Simulation summary

We ran DFT-r2SCAN on tetragonal Fe4 Ni15 Ta1 (#123) and found that its states at Fermi level with spin-orbit coupling is 0.57 per eV per atom and its cohesive energy with spin-orbit coupling is 4.88 eV/atom.

When hexagonal O1 Pt3 Ti5 (#193) is calculated with DFT-r2SCAN, the states at Fermi level with spin-orbit coupling is 0.78 per eV per atom and the cohesive energy with spin-orbit coupling is 6.00 eV/atom.

When PuBr2F4 (P-1) is calculated with r²SCAN+rVV10, the states at Fermi level with spin-orbit coupling is 0.49 per eV per atom.

We ran DFT-r2SCAN on monoclinic Au3 La2 Pd2 (#12) and found that its states at Fermi level with spin-orbit coupling is 0.39 per eV per atom.

When orthorhombic Au3 Sn2 (#43) is calculated with DFT-r2SCAN, the states at Fermi level with spin-orbit coupling is 0.26 per eV per atom.

When tetragonal Mg1 Pt2 Zn2 (#127) is calculated with DFT-r2SCAN, the states at Fermi level with spin-orbit coupling is 0.23 per eV per atom and the cohesive energy with spin-orbit coupling is 3.61 eV/atom.

When Y4GePTe2 (P2/m) is calculated with r²SCAN+rVV10, the states at Fermi level with spin-orbit coupling is 0.27 per eV per atom.

When orthorhombic Hf3 Ir5 (#65) is calculated with DFT-r2SCAN, the states at Fermi level with spin-orbit coupling is 0.44 per eV per atom and the cohesive energy with spin-orbit coupling is 7.19 eV/atom.

When hexagonal C2 Sb1 Sn1 Zr4 (#187) is calculated with DFT-r2SCAN, the states at Fermi level with spin-orbit coupling is 0.49 per eV per atom.

We ran DFT-r2SCAN on Ta2NiRh (I4/mmm) and found that its states at Fermi level with spin-orbit coupling is 0.70 per eV per atom and its cohesive energy with spin-orbit coupling is 6.53 eV/atom.

When tetragonal ordered CdSn₀.₅Ge₀.₅As₂ (#82) is calculated with r²SCAN+rVV10, the states at Fermi level with spin-orbit coupling is 0.002 per eV per atom.

When tetragonal Ag1 Sn1 Zr2 (#123) is calculated with DFT-r2SCAN, the states at Fermi level with spin-orbit coupling is 0.86 per eV per atom.

When LaPd4Sn12 (Im-3) is calculated with DFT-r2SCAN, the states at Fermi level with spin-orbit coupling is 0.46 per eV per atom.

We ran DFT-r2SCAN on HfTaIr (Pmmn) and found that its states at Fermi level with spin-orbit coupling is 0.62 per eV per atom and its cohesive energy with spin-orbit coupling is 7.30 eV/atom.

When monoclinic In1 Se6 Sn5 (#12) is calculated with r²SCAN+rVV10, the states at Fermi level with spin-orbit coupling is 0.28 per eV per atom.

When monoclinic In5 Ir2 Ti4 (#10) is calculated with DFT-r2SCAN, the states at Fermi level with spin-orbit coupling is 0.36 per eV per atom.

We ran r²SCAN+U on CuIr2O6 (P321) and found that its states at Fermi level with spin-orbit coupling is 0.62 per eV per atom.

When orthorhombic ordered Hf₀.₅Zr₀.₅Pt (#38) is calculated with DFT-r2SCAN, the states at Fermi level with spin-orbit coupling is 0.39 per eV per atom and the cohesive energy with spin-orbit coupling is 6.68 eV/atom.

We ran DFT-r2SCAN on orthorhombic Ba3 Cu1 Pt2 (#62) and found that its states at Fermi level with spin-orbit coupling is 0.57 per eV per atom.

We ran r²SCAN+rVV10 on orthorhombic O1 Te2 Y2 (#72) and found that its states at Fermi level with spin-orbit coupling is 0.002 per eV per atom.

When rhombohedral Cu6 Pd12 Sn1 (#148) is calculated with DFT-r2SCAN, the states at Fermi level with spin-orbit coupling is 0.54 per eV per atom.

We ran DFT-r2SCAN on Ni3Pt5 (Cmmm) and found that its states at Fermi level with spin-orbit coupling is 1.20 per eV per atom and its cohesive energy with spin-orbit coupling is 5.02 eV/atom.

When LiCePa2Se4 (P2/m) is calculated with DFT-r2SCAN, the states at Fermi level with spin-orbit coupling is 0.76 per eV per atom.

When tetragonal ordered BaPt₂In₀.₅Ga₁.₅ (#115) is calculated with DFT-r2SCAN, the states at Fermi level with spin-orbit coupling is 0.48 per eV per atom.

We ran DFT-r2SCAN on V2CSb (P63/mmc) and found that its states at Fermi level with spin-orbit coupling is 0.44 per eV per atom.

We ran DFT-r2SCAN on cubic Ru6 Sn1 Y12 (#204) and found that its states at Fermi level with spin-orbit coupling is 0.71 per eV per atom.

When monoclinic La5 O12 Pt2 (#12) is calculated with DFT-r2SCAN, the states at Fermi level with spin-orbit coupling is 0.42 per eV per atom and the cohesive energy with spin-orbit coupling is 6.08 eV/atom.

We ran DFT-r2SCAN on orthorhombic Pt2 Sc1 Sn1 (#59) and found that its states at Fermi level with spin-orbit coupling is 0.50 per eV per atom.

When CaAu4Al2 (I4/mmm) is calculated with DFT-r2SCAN, the states at Fermi level with spin-orbit coupling is 0.29 per eV per atom.

We ran DFT-r2SCAN on hexagonal Be2 Hf1 (#191) and found that its states at Fermi level with spin-orbit coupling is 0.50 per eV per atom and its cohesive energy with spin-orbit coupling is 4.74 eV/atom.

We ran r²SCAN+rVV10 on orthorhombic Bi3 Hf4 S1 (#59) and found that its states at Fermi level with spin-orbit coupling is 0.33 per eV per atom.

When PdPtAuIn (F-43m) is calculated with DFT-r2SCAN, the states at Fermi level with spin-orbit coupling is 0.39 per eV per atom.